In2AlNAs2 [No. 119] by r²SCAN+SOC → volume of the unit cell 261.1 Å³, number of atoms in the cell 12